Computed values

[DFT (r2SCAN)] ZnCdVN3 in Cm: hole mass (harmonic mean over directions) = 1.188 m_e, median energy of the optical transitions = 4.681 eV